compound  space group  method  remark  unit-cell volume (22 atoms) [Å³]
PtSe2O8  C2/m  r2SCAN+D3(BJ)  doubtful: it relaxed to a cell whose proportions differ from the given one's by over 8%  310.2